Computed values

Calculations on orthorhombic CH2ClI in Pna21, orthorhombic with r²SCAN+D3(BJ) yield a unit-cell volume (40 atoms) of 791.4 Å³.
With GFN1-xTB (tight binding), we obtain for Al3Ga3PAs5 in R3 a volume of the conventional unit cell (hexagonal axes, Z = 3) of 812.4 Å³.